First-principles data

WMoTe3Se (P-6m2) was studied in r2SCAN+rVV10, where its shear modulus μ equals 32.4 GPa, its Young's modulus (Y) equals 77.5 GPa, its Poisson ratio equals 0.20, its mass per unit volume equals 8.44 g cm⁻³, its incompressibility K equals 35.1 GPa and its Ranganathan–Ostoja-Starzewski anisotropy index equals 2.5.
melt-quenched amorphous Ge-Se-Te-S (30 at.% Se, 26 at.% Te and 10 at.% S, balance Ge) was studied in r2SCAN with HSE06's shift (remark: a learned potential made the glass; this method failed a lab check: Tauc gap, between like materials), where its theoretical E_g (Tauc) equals 0.877 eV.
Within r2SCAN meta-GGA, Ba8IrPt2Ag (P2/m) is found to have a K_0 of 22 GPa.
Within r2SCAN+rVV10, In2Nb3Se4S2 (P-6m2) is found to have a V_zz(In) of 3.73 ×10²¹ V/m², an EFG asymmetry parameter η at the In site of 0.00, an In NQCC (absolute value) of 69.6 MHz, a frequency of the uppermost In NQR line of 11.6 MHz, a V_zz(S) of 0.80 ×10²¹ V/m² and an EFG asymmetry parameter η at the S site of 0.00.
Within r2SCAN+U, Fe29InO40 (I-4) is found to have a mass per unit volume of 5.18 g cm⁻³ and a ΔE vs. competing phases of 6 meV/atom.
Within r2SCAN meta-GGA, Hf2Zn3In3 (Pmmm) is found to have a d_NN(Zn–In) of 2.89 angstrom, a nearest-neighbour spacing d(Zn–Zn) of 2.91 angstrom, a d_NN(Hf–Zn) of 2.94 angstrom and a nearest-neighbour spacing d(In–In) of 2.98 angstrom.
Rb2TcI4Br2 (C2/m) was studied in HSE06 hybrid DFT, where its theoretical E_g^dir equals 1.96 eV.
Within r2SCAN+rVV10, Cs2CaAg2(SCN)6·2H2O (P21/c) is found to have a VB1–VB2 splitting of 0.00 eV.
MgSc2Cd (P4/mmm) was studied in PET-OMat-S (machine-learned potential), where its c44 equals 56.22 GPa, its polycrystalline Poisson's ratio ν (Hill average) equals 0.283, its isotropic aggregate V_P equals 4.767 km s⁻¹, its transverse sound velocity v_t of the polycrystalline aggregate equals 2.623 km s⁻¹ and its Θ_D (elastic) equals 308.0 K.
monolayer WSe2 on Sb(0001) was studied in r2SCAN+rVV10 with HSE06 band edges (remark: this method failed a lab check: a barrier's change between two contacts, against spectra), where its n-SBH equals 0.627 eV and its p-SBH equals 1.12 eV.
Within r2SCAN meta-GGA, Ba2Bi2O7 (Imma) is found to have a linear pressure coefficient of E_g of 32.8 meV/GPa, a theoretical derivative of the band gap with respect to ln V of -3.66 eV, a theoretical logarithmic volume derivative of the minimum direct bandgap of -4.42 eV and an incompressibility K of 112 GPa.
melt-quenched amorphous SiMgON (29 at.% Si, 8.7 at.% Mg, 53.6 at.% O and 8.7 at.% N) was studied in r2SCAN meta-GGA (remark: a learned potential made the glass), where its theoretical band gap including tail states equals 3.675 eV.